1. InGaN$_{2}$ (space group P$\bar{4}$m2, tetragonal): PBEsol cell volume 53.38 Å³, number of formula units Z 1